First-principles data

With r2SCAN meta-GGA, we obtain for Ta5Mn6Al in Immm an average atomic basin volume of tantalum from Bader analysis of 14.4 Å^3, an average atomic basin volume of manganese from Bader analysis of 14.2 Å^3 and an average atomic basin volume of aluminum from Bader analysis of 8.7 Å^3.
With r²SCAN+rVV10, we obtain for cubic KMnF₃(100) on cubic Ge(100) an ideal work of separation (W_sep) of 0.602 J/m^2, a minimum atom–atom distance between film and substrate of 2.01 Å and an interfacial dipole of -1.45 eV.
With r2SCAN meta-GGA, we obtain for the Ag₂₄AuCa₇F₄₈(110) surface in Cmm2 an E_surf of 0.42 J/m^2.
With r2SCAN meta-GGA, we obtain for AgSSe₂SrY in Cmcm a root-mean-square displacement of Ag along one axis at 0 K of 0.046 Å, a root-mean-square displacement of Sr along one axis at 0 K of 0.049 Å, a root-mean-square displacement of Y along one axis at 0 K of 0.041 Å, a root-mean-square displacement of Se along one axis at 0 K of 0.044 Å and a root-mean-square displacement of S along one axis at 0 K of 0.052 Å.
With r2SCAN meta-GGA, we obtain for O₁₆Sn₇Ti in Immm a dω/dP of the highest-frequency phonon of 6.0 cm-1/GPa, a −d ln ω_max/d ln V of 1.62, a lowest mode Grüneisen constant from 50 cm-1 upwards of -6.0 and a bulk modulus of elasticity of 207 GPa.
With HSE06 hybrid DFT, we obtain for Li₃Pa₂RhSe₆ in C2/m a calculated bandgap energy of 0.24 eV.
With GGA-PBEsol, we obtain for Cu₃SSe₃V in R3m a static k value of 9.0.
Calculations on As₂Cd in I4₁22 (start: r²SCAN) with GW (G0W0@r²SCAN) yield a calculated bandgap energy of 0.94 eV. In experiments on it, the band gap is 1.0 eV (approximate value, crystalline).
With r2SCAN meta-GGA, we obtain for CrMnSe₄V in Cm a K0 of 70 GPa.
Calculations on the AgAuCl₄(100) surface in C2/c (top layer Cl, then Cl and AgAu, from the bulk band edges) with r²SCAN+rVV10 yield an E_vac − E_VBM of 6.93 eV.
With HSE12s, we obtain for LuIr in P63/mmc an electronic density of states near the Fermi level (within about 0.2 eV) of 0.424 states/eV per atom and a ⟨vF⟩ of 4.093 10⁵ m/s.
Calculations on P-3m1 Sb2Te(0001) on Cmcm V2B3(111) with r²SCAN+rVV10 yield an ideal work of separation (W_sep) of 1.23 J/m^2, a minimum atom–atom distance between film and substrate of 2.26 Å and a Φ(film) − Φ(substrate) of -0.70 eV.